CrNbO4 (I41md)
functional: a learned potential, harmonic, on a structure that the potential relaxed and DFT didn't
ratio of the lowest phonon gap's upper edge to its lower (1 if there is no gap) by a learned potential: 1.04
zero-point energy by a learned potential: 74.4 meV per atom
vibrational entropy at 298 K by a learned potential: 96.6 J/(mol K)

hexagonal MgNi6As3P (P-6m2)
functional: PBEsol+DMFT
electronic heat capacity coefficient γ: 16.20 mJ/(mol K²)

tetragonal MnOF (P4_12_12)
functional: r²SCAN+U
isochoric heat capacity (50 K): 6.0 J/(mol K)
isochoric heat capacity (100 K): 22.5 J/(mol K)
isochoric heat capacity (200 K): 47.1 J/(mol K)
isochoric heat capacity (298 K): 59.1 J/(mol K)
isochoric heat capacity (600 K): 70.2 J/(mol K)
isochoric heat capacity (1000 K): 73.2 J/(mol K)

PtCo4Ni (P3m1)
functional: PBEsol+DMFT
electronic heat capacity coefficient γ: 118.92 mJ/(mol K²)

rhombohedral Ir5Cu2Ni (R-3m)
functional: PBEsol+DMFT
electronic heat capacity coefficient γ: 26.752 mJ/(mol K²)

Mo2IrPt5 (Amm2), -2% biaxial strain in the (001) plane
functional: PBEsol+DMFT
electronic heat capacity coefficient γ: 17.280 mJ/(mol K²)

BaSrSi (Pnma)
functional: PET-OMAD-S (machine-learned potential)
lowest optical phonon at the zone centre (negative if imaginary): 48.03 cm⁻¹
mean linear thermal expansion coefficient at 300 K: 26.90 10⁻⁶/K
mean Grüneisen parameter at 300 K: 1.857
heat capacity at constant pressure at 300 K: 75.96 J/(mol K)
entropy at 298.15 K: 133.32 J/(mol K)

AuPb3 IMC
functional: r2SCAN
volume change on forming from the elements: -0.93 %
heat of formation: -24.24 kJ/mol
energy above competing phases: -0.60 kJ/mol
Young's modulus: 31.900 GPa
bulk modulus: 53.4 GPa
shear modulus: 11.4 GPa